Simulation summary

LiPd$_2$Si$_2$ [No. 139] was studied in PET-OMAD, quasi-harmonic to first order, at constant pressure, on a structure that the potential relaxed and DFT didn't, where its heat capacity at constant pressure at 300 K by a learned potential equals 115.5 J/(mol K).